{"compound": "211 MAX phase Ti2AlC", "system": "spin-orbit: if heavy", "method": "phonons alone in r²SCAN, at 300 K", "resistivity due to electron-phonon scattering at 300 K [μΩ cm]": 11.14, "conduction-electron mean free path at 300 K calculated with r2SCAN plus any correction for spin-orbit interaction [nm]": 15.7, "experimental value": "resistivity = 23 μΩ cm (300 K)"}
{"compound": "zirconium niobium cadmium boride Zr2NbCdB4", "space_group": "P-6m2, #187", "system": "spin-orbit: if heavy", "method": "phonons alone in r²SCAN, at 300 K", "resistivity due to electron-phonon scattering at 300 K [μΩ cm]": 16.89, "conduction-electron mean free path at 300 K calculated with r2SCAN plus any correction for spin-orbit interaction [nm]": 9.9}